| formula | functional | remark | valence band discontinuity ΔE_v (positive if higher in the bottom layer) [eV] |
|---|---|---|---|
| Mo0.75W0.25Te2/platinum disulfide van der Waals heterostructure | r2SCAN+rVV10 with HSE06 band edges | this method failed a lab check: barrier for holes | -1.79 |
| HfSeS/zirconium disulfide van der Waals heterostructure | r2SCAN+rVV10 with HSE06 band edges | this method failed a lab check: barrier for holes | -0.847 |
| BN on PtSSe | r2SCAN+rVV10 with HSE06 band edges | this method failed a lab check: barrier for holes | 0.731 |
| indium oxybromide/WSSe van der Waals heterostructure | r2SCAN+rVV10 with HSE06 band edges | this method failed a lab check: barrier for holes | 2.71 |
| Mo0.75W0.25S2 on PtSeS | r2SCAN+rVV10 with HSE06 band edges | this method failed a lab check: barrier for holes | -0.564 |
| bismuth oxychloride/In2Se3-oct van der Waals heterostructure | r2SCAN+rVV10 with HSE06 band edges | this method failed a lab check: barrier for holes | 1.28 |
| Sb2Te3 on phosphorene | r2SCAN+rVV10 with HSE06 band edges | this method failed a lab check: barrier for holes | -0.160 |
| tungsten sulfoselenide/zirconium disulfide van der Waals heterostructure | r2SCAN+rVV10 with HSE06 band edges | this method failed a lab check: barrier for holes | -1.066 |
| PtSeS/tungsten disulfide van der Waals heterostructure | r2SCAN+rVV10 with HSE06 band edges | this method failed a lab check: barrier for holes | 0.838 |
| Mo0.5W0.5S2/platinum ditelluride van der Waals heterostructure | r2SCAN+rVV10 with HSE06 band edges | this method failed a lab check: barrier for holes | 1.422 |
| gallium(II) sulfide/zirconium diselenide van der Waals heterostructure | r2SCAN+rVV10 with HSE06 band edges | this method failed a lab check: barrier for holes | 0.845 |
| gallium(II) sulfide/germanium selenide van der Waals heterostructure | r2SCAN+rVV10 with HSE06 band edges | this method failed a lab check: barrier for holes | 1.822 |
| arsenene on GaSe | r2SCAN+rVV10 with HSE06 band edges | this method failed a lab check: barrier for holes | -0.670 |
| MoTeSe on ZrSSe | r2SCAN+rVV10 with HSE06 band edges | this method failed a lab check: barrier for holes | -0.504 |
| WTe2 on ZrS2 | r2SCAN+rVV10 with HSE06 band edges | unreliable, as it has next to no gap; this method failed a lab check: barrier for holes | -2.053 |
| Mo0.5W0.5S2/tungsten ditelluride van der Waals heterostructure | r2SCAN+rVV10 with HSE06 band edges | this method failed a lab check: barrier for holes | 1.28 |